Computed values

formula  space group  case  functional  remark  result
interface between K(110) and SrO(110)  -  -  r2SCAN+rVV10  this method failed a lab check: a work of adhesion's change between two substrates  work of interfacial separation per unit area 0.75 J/m^2; work of adhesion (limited to the metal's work of cohesion) 0.26 J/m^2; Young–Dupré contact angle 0 deg
Y<sub>4</sub>MnN<sub>5</sub>  Pmmn  -  r²SCAN  -  E<sub>f</sub> -1.65 eV atom⁻¹
ordered Sr<sub>2</sub>SeBr<sub>0.5</sub>Cl<sub>1.5</sub>  Cm  -  r²SCAN  -  mean atomic volume 31.5 Å^3/atom
PbTiO<sub>3</sub>/CaHf<sub>0.25</sub>Sn<sub>0.75</sub>O<sub>3</sub> heterostructure, strained to LSAT (001)  -  -  a dielectric-dependent hybrid+SOC  this method failed a lab check: barrier for electrons  band offset CBM(CaHf<sub>0.25</sub>Sn<sub>0.75</sub>O<sub>3</sub>) − CBM(PbTiO<sub>3</sub>) 1.76 eV
Mg<sub>3</sub>Ru<sub>2</sub>  P4<sub>1</sub>32  -  r²SCAN  -  ε<sub>1</sub> at 633 nm 5.9; dielectric loss factor ε″ at 633 nm wavelength 28
Ti3Si  P42/n  -  r²SCAN  -  highest magnetic moment on any atom 0.60 μ_B; magnetization 0.00 T; magnitude of the spin polarization at the Fermi level 0.00 %; E(lowest non-FM order) − E(FM) -19 meV per magnetic atom
tellurium disulfide  P-3m1  (0001) in-plane biaxial strain of +3%, no out-of-plane cell relaxation  r2SCAN+D3(BJ)  -  strain energy 16.50 meV atom⁻¹; average in-plane stress (tensile positive) 3.474 GPa
WCuAl<sub>4</sub>  P4/mmm  -  HSE06  -  computed E<sub>g</sub> 0.00 eV
NaUVO5  C2/c  -  r2SCAN+U  -  net spin moment 0.25 μB per atom
MgNiI<sub>4</sub>  P2/m  -  r2SCAN+U+rVV10 shifted to the HSE06 gap  -  computed offset of the absorption onset above the band gap 0.23 eV; direct absorption edge (α = 10 μm⁻¹) 2.99 eV; optical absorption coefficient for vertical transitions at a wavelength of 589 nm 0.00 per μm; ideal solar conversion efficiency of a 0.5 micron thick PV cell without phonon-assisted absorption 6.2 %
ordered SrSe<sub>0.75</sub>S<sub>0.25</sub>  R-3m  -  r²SCAN  -  elastic shear modulus 31 GPa; elastic modulus (E) 76 GPa
Gd<sub>3</sub>Lu<sub>5</sub>O<sub>12</sub>  P1  -  r²SCAN  -  E<sub>f</sub> -3.80 eV atom⁻¹